First-principles data

[SevenNet-l3i5 (machine-learned potential)] BaCuTeF in P4/nmm, #129: volume of the conventional unit cell = 187.6 Å³, number of formula units Z = 2
[r2SCAN meta-GGA] ScNbGe in P4/nmm, #129: cell volume = 114.1 Å³, number of formula units Z = 2, volume per atom = 19.02 Å³
[DFT (PBEsol)] Nb6Mo5Co in Immm: cell volume V = 381.9 Å³, number of atoms in the cell = 24
[r2SCAN meta-GGA] CsBaF3 in Pnma, #62: volume of the conventional unit cell = 492.6 Å³, number of atoms in the cell = 20
[SevenNet-l3i5 (machine-learned potential)] Pd6Pt2Ag in Immm: unit cell volume (Z = 2) = 283.9 Å³
[r2SCAN meta-GGA] BaHfN2 in R3m, #160: cell volume V (hexagonal axes, 12 atoms) = 237.7 Å³
[r2SCAN+rVV10] Y4N3 in R-3m, #166: volume of the conventional unit cell (hexagonal axes) = 361.4 Å³, number of atoms in the cell = 21
[HSE06 hybrid DFT] Ca2Sb3AsP2 in P1, #1: cell volume V = 212.4 Å³, number of formula units Z = 1